Computed values

Li3Tl3ZnBr8 (R-3m)
functional: HSE06 hybrid DFT
calculated minimum direct energy gap: 3.39 eV
calculated electronic band gap Eg with SOC included: 2.45 eV
calculated minimum direct band gap with spin-orbit coupling: 3.19 eV

double perovskite CdSr₂TeO₆, valence-band holes
functional: r2SCAN + spin-orbit coupling
Seebeck coefficient α for a doping density of 1e+18/cm³ at 900 K: 851 uV/K
Seebeck coefficient α for a doping density of 1e+19/cm³ at 900 K: 653 uV/K
Seebeck coefficient α for a doping density of 1e+20/cm³ at 900 K: 455 uV/K
Seebeck coefficient α for a doping density of 1e+21/cm³ at 900 K: 258 uV/K